Computed values

Calculations on a defect pair of C on the Al site and Ga on the Al site (CAl–GaAl) in alpha-Al<sub>2</sub>O<sub>3</sub> with r²SCAN (remark: C_Al–Ga_Al(-4) has rearranged away from the named sites; the host may rearrange around C_Al–Ga_Al(-4); C_Al–Ga_Al(-4) may not be converged) yield a metastable transition level above valence band (-3/-4) of 5.12 eV.
With HSE06, we obtain for a defect pair of N on the O site and Si on the Y site (NO–SiY) in cubic Y<sub>2</sub>O<sub>3</sub> a metastable transition level above valence band (0/-1) of 5.13 eV, a metastable transition level below conduction band (0/-1) of 0.53 eV, a metastable transition level above valence band (-1/-2) of 4.61 eV and a metastable transition level below conduction band (-1/-2) of 1.05 eV.
Calculations on a hafnium–oxygen divacancy (VHf–VO) in ZrHfO<sub>4</sub> [Pc] (ordered alloy) with HSE06 (remark: v_Hf–v_O(-4) may not be converged) yield a metastable transition level above valence band (-4/-5) of 5.58 eV and a metastable transition level below conduction band (-4/-5) of 0.01 eV.
With HSE06, we obtain for a defect pair of La on the Zr site and La on the Zr site (LaZr–LaZr) in monoclinic ZrO<sub>2</sub> [P2<sub>1</sub>/c] a metastable transition level above valence band (-1/-2) of 0.92 eV and a metastable transition level below conduction band (-1/-2) of 4.29 eV.
Calculations on a defect pair of C on the N site and a native Ga interstitial (C<sub>N</sub>–Ga<sub>i</sub>) in GaN with r²SCAN yield a metastable transition level above valence band (+2/+1) of 1.84 eV and a metastable transition level above valence band (+1/0) of 1.92 eV.
Calculations on a defect pair of Lu on the Hf site and S on the O site (LuHf–SO) in monoclinic HfO<sub>2</sub> with HSE06 (remark: Lu_Hf–S_O(+7) may not be converged; a level of Lu_Hf–S_O may be missing) yield a metastable transition level above valence band (+7/+6) of 1.40 eV and a metastable transition level below conduction band (+7/+6) of 4.29 eV.
With r²SCAN, we obtain for a defect pair of N on the O site and a H interstitial defect (N<sub>O</sub>–H<sub>i</sub>) in beta-Ga<sub>2</sub>O<sub>3</sub> (remark: N_O–H_i(+5) may not be converged) a metastable transition level above valence band (+5/+4) of -0.08 eV.
With r²SCAN, we obtain for a defect pair of Al on the Si site and a H interstitial defect (Al<sub>Si</sub>–H<sub>i</sub>) in β-Si<sub>3</sub>N<sub>4</sub> [P6<sub>3</sub>/m] a metastable transition level above valence band (0/-1) of 4.03 eV and a metastable transition level above valence band (-1/-2) of 2.68 eV.
Calculations on a defect pair of O on the F site and Y on the Ca site (OF–YCa) in alpha-CaF<sub>2</sub> with HSE06 (remark: the host may rearrange around O_F–Y_Ca(-2)) yield a metastable transition level above valence band (-1/-2) of 9.14 eV and a metastable transition level below conduction band (-1/-2) of 0.32 eV.
With r²SCAN, we obtain for F on O's site next to interstitial H in HfSiO4 [I41/amd] a metastable transition level above valence band (+2/+1) of 4.61 eV, a metastable transition level above valence band (+1/0) of 1.49 eV and a metastable transition level above valence band (0/-1) of 5.87 eV.
Calculations on Al on La's site next to Ge on La's site in hexagonal La2O3 [P-3m1] with r²SCAN yield a metastable transition level above valence band (+1/0) of 2.82 eV and a metastable transition level above valence band (0/-1) of 1.82 eV.
With HSE06, we obtain for a defect pair of F on the O site and Sn on the Ga site (FO–SnGa) in ZnGaInO<sub>4</sub> [P2/m] (ordered alloy) a metastable transition level above valence band (+1/0) of 2.34 eV and a metastable transition level below conduction band (+1/0) of 0.65 eV.
With HSE06, we obtain for a defect pair of B on the C site and Be on the Si site (BC–BeSi) in 4H-SiC (remark: B_C–Be_Si can rearrange into a lower defect) a metastable transition level above valence band (+1/0) of 0.46 eV, a metastable transition level below conduction band (+1/0) of 2.68 eV, a metastable transition level above valence band (0/-1) of 0.35 eV and a metastable transition level below conduction band (0/-1) of 2.79 eV.
Calculations on F on O's site next to Li on Be's site in wurtzite BeO [P63mc] with HSE06 yield a metastable transition level above valence band (0/-1) of 9.05 eV, a metastable transition level below conduction band (0/-1) of 0.53 eV, a metastable transition level above valence band (-1/-2) of 8.05 eV and a metastable transition level below conduction band (-1/-2) of 1.53 eV.
With r²SCAN, we obtain for a defect pair of P on the Si site and P on the Si site (PSi–PSi) in zircon (ZrSiO<sub>4</sub>) a metastable transition level above valence band (+2/+1) of 4.79 eV, a metastable transition level above valence band (+1/0) of 4.31 eV, a metastable transition level above valence band (0/-1) of 5.23 eV, a metastable transition level above valence band (-1/-2) of 4.70 eV and a metastable transition level above valence band (-2/-3) of 5.36 eV.
Calculations on a defect pair of N on the P site and a P vacancy defect (NP–VP) in InP with HSE06 yield a metastable transition level above valence band (0/-1) of 0.98 eV and a metastable transition level below conduction band (0/-1) of 0.37 eV.
With r²SCAN, we obtain for a Ti vacancy defect (VTi) in anatase TiO<sub>2</sub> [I4<sub>1</sub>/amd] a metastable transition level above valence band (-1/-2) of 1.21 eV, a metastable transition level above valence band (-2/-3) of 1.27 eV and a metastable transition level above valence band (-3/-4) of 0.42 eV.
With r²SCAN, we obtain for a defect pair of Ga on the Mg site and N on the O site (GaMg–NO) in MgO a metastable transition level above valence band (0/-1) of 5.56 eV and a metastable transition level above valence band (-1/-2) of 5.58 eV.